Simulation summary

## orthorhombic ZrI2Br (Cmcm)
r2SCAN+rVV10 results
unit-cell volume (16 atoms): 574.4 Å³
volume per atom: 35.90 Å³

## rhombohedral CdGaSbTe (R3m)
PBEsol results
unit-cell volume (hexagonal axes, 12 atoms): 374.5 Å³

## monoclinic TcAlGe (C2/m)
r²SCAN results
unit-cell volume (Z = 4): 170.5 Å³

## orthorhombic CaCdZn (Ima2)
PET-OMAD-S (machine-learned potential) results
unit cell volume (12 atoms): 272.4 Å³

## monoclinic SnMoSe2S2 (Pm)
PBE+D3(BJ) results
unit cell volume: 255.4 Å³
number of atoms in the cell: 12

## tetragonal YInAl2N4 (I-4)
MS1 results
unit cell volume (Z = 2): 213.0 Å³

## monoclinic KAuH2F8 (C2/m)
r²SCAN results
unit cell volume: 345.8 Å³
number of formula units Z: 2

## monoclinic Y3GeTeSe (C2)
PBEsol results
unit cell volume: 304.4 Å³
number of atoms in the cell: 12

## cubic Mn3Sn (Fm-3m)
BEEF-vdW results
remark: not the ground state
conventional cell volume (Z = 4): 232.9 Å³

## tetragonal FePd2Ni5 (I4/mmm)
PBEsol results
volume of the conventional unit cell: 185.8 Å³
number of atoms in the cell: 16

## hexagonal B2NAs (P-6m2)
LDA results
unit cell volume (Z = 1): 50.72 Å³

## Ge7C (Amm2)
PBEsol results
volume of the unit cell (16 atoms): 320.2 Å³
volume per atom: 20.02 Å³

## diamond cubic Sn
PBE results
cell volume V (8 atoms): 297.7 Å³

## SrAsH (P21/m)
r²SCAN results
unit cell volume (6 atoms): 134.3 Å³

## monoclinic PtPS (C2/c)
r2SCAN+rVV10 results
cell volume V (24 atoms): 440.6 Å³
volume per atom: 18.36 Å³

## monoclinic ordered In0.5Al0.5Bi (Cm)
MACE-MPA-0 (machine-learned potential) results
unit cell volume (8 atoms): 289.3 Å³

## tetragonal MnFe2TiS4 (P-42m)
r²SCAN results
cell volume: 172.6 Å³
number of atoms in the cell: 8

## hexagonal Zn3MoN4 (P6_3mc)
HSE06 results
unit cell volume (Z = 2): 194.9 Å³

## trigonal Ba2PdBr2 (P-3m1)
optB86b-vdW results
unit cell volume: 180.4 Å³
number of atoms in the cell: 5

## rhombohedral HgGa4P4Te (R3m)
PET-MAD-S 1.6 (machine-learned potential) results
volume of the conventional unit cell (hexagonal axes): 677.5 Å³
number of formula units Z: 3

## orthorhombic Fe2IrSi (Immm)
r²SCAN results
conventional cell volume (Z = 2): 98.80 Å³

## orthorhombic Sr3GeTe (Pnma)
r2SCAN+rVV10 results
unit cell volume: 777.6 Å³
number of atoms in the cell: 20

## VCrPt4 (Pmmm)
HSE06 results
remark: doubtful
unit-cell volume (Z = 1): 89.39 Å³

## monoclinic HfSi3O8 (C2/m)
SevenNet-l3i5 (machine-learned potential) results
unit-cell volume (Z = 2): 217.8 Å³

## orthorhombic Fe3PtAl4 (Pmmm)
r²SCAN results
volume of the unit cell: 104.4 Å³
number of atoms in the cell: 8

## triclinic C16H8N2 (P-1)
HSE06+D3(BJ) results
volume of the conventional unit cell (26 atoms): 264.1 Å³

## orthorhombic FeP (Cmcm)
r²SCAN results
volume of the conventional unit cell (Z = 4): 87.28 Å³
volume per atom: 10.91 Å³

## orthorhombic RuCo2NiSi8 (Pmmm)
PBEsol results
cell volume: 157.8 Å³
number of formula units Z: 1

## tetragonal NbPt3 (I4/mmm)
r2SCAN+rVV10 results
unit cell volume (8 atoms): 123.8 Å³

## rhombohedral Fe2VAl (R3m)
r²SCAN results
cell volume V (hexagonal axes, 96 atoms): 1088 Å³
volume per atom: 11.33 Å³

## monoclinic Sc2Cu6Ge (C2/m)
PBEsol results
unit-cell volume: 254.8 Å³
number of formula units Z: 2

## orthorhombic TiNb3O8 (Immm)
r²SCAN results
volume of the unit cell: 274.8 Å³
number of atoms in the cell: 24